Simulation summary

| Formula | Space group | Functional | Remark | Result |
|---|---|---|---|---|
| silver indium aluminum selenide Ag3InAl2Se6 | I-4, tetragonal | PBEsol | - | unit cell volume (48 atoms) 1205 Å³ |
| magnesium gold indium selenide MgAuInSe2 | P21/m, monoclinic | r2SCAN+rVV10 | - | unit cell volume 1888 Å³; number of formula units Z 16; volume per atom 23.60 Å³ |
| strontium indium rhodium oxide SrInRhO4 | P2/c, monoclinic | r2SCAN | - | unit cell volume 204.7 Å³; number of atoms in the cell 14; volume per atom 14.62 Å³ |
| Al5P4Sb | I-4 | r2SCAN | - | unit cell volume (20 atoms) 440.2 Å³ |
| AlVO3 | R-3 | r2SCAN+U | - | unit cell volume (hexagonal axes, Z = 6) 280.2 Å³; volume per atom 9.340 Å³ |
| Ge2SiN4 | Imma | PBEsol | - | unit cell volume (28 atoms) 262.4 Å³; volume per atom 9.370 Å³ |
| bismuth magnesium indium nitride BiMg2InN4 | Pmn21, orthorhombic | HSE06 | - | unit cell volume 232.0 Å³; number of atoms in the cell 16; volume per atom 14.50 Å³ |
| B2 TlCl | - | HSE06+D3 | D3 may have made this false | unit cell volume (2 atoms) 54.60 Å³ |
| CaVO2N | P4mm, tetragonal | r2SCAN | - | unit cell volume (Z = 1) 59.95 Å³ |
| CrVO2F4 | P31, trigonal | PBE+U | - | unit cell volume (Z = 3) 301.9 Å³ |
| CaPdS2O | Cmcm, orthorhombic | MACE-MPA-0 (machine-learned potential) | - | unit cell volume 354.6 Å³; number of formula units Z 4 |
| La-Zn-In compound La3Zn2In3 | Cmcm, orthorhombic | r2SCAN | - | unit cell volume 868.8 Å³; number of atoms in the cell 32 |
| hafnium antimonide Hf2Sb | Fmmm, orthorhombic | PBEsol | - | unit cell volume 513.1 Å³; number of formula units Z 8 |
| Li-Ag compound LiAg2 | P-3m1, trigonal | PBE | - | unit cell volume (3 atoms) 50.83 Å³; volume per atom 16.94 Å³ |
| NiAs-type TiSe | - | r2SCAN+D4 | - | unit cell volume (4 atoms) 71.24 Å³ |
| PtBrCl | Pmn21, orthorhombic | r2SCAN+rVV10 | - | unit cell volume (Z = 2) 146.3 Å³; volume per atom 24.39 Å³ |
| titanium copper germanide TiCuGe | P-62m, hexagonal | r2SCAN-L | - | unit cell volume 130.9 Å³; number of formula units Z 3 |
| Sr3FeGe5O14 | C2, monoclinic | PBE+U | - | unit cell volume 638.0 Å³; number of atoms in the cell 46 |
| Hg3SeTe2 | Pmm2, orthorhombic | rev-vdW-DF2 | - | unit cell volume 417.4 Å³; number of atoms in the cell 12; volume per atom 34.78 Å³ |
| Al3PAs2 | I-4m2, tetragonal | optB88-vdW | - | unit cell volume (12 atoms) 271.2 Å³ |
| scandium indium nitride ScInN2 | Fd-3m, cubic | MACE-MPA-0+D3(BJ) (machine-learned potential) | - | unit cell volume 759.1 Å³; number of formula units Z 16; volume per atom 11.86 Å³ |
| rubidium cadmium fluoride RbCdF3 | Pm-3m, cubic | LDA | - | unit cell volume (5 atoms) 80.75 Å³ |
| francium palladium fluoride FrPdF5 | Imma, orthorhombic | r2SCAN | - | unit cell volume (28 atoms) 556.1 Å³ |
| Ag2HgGeS3Te | Cm, monoclinic | r2SCAN-L | - | unit cell volume (Z = 2) 403.9 Å³ |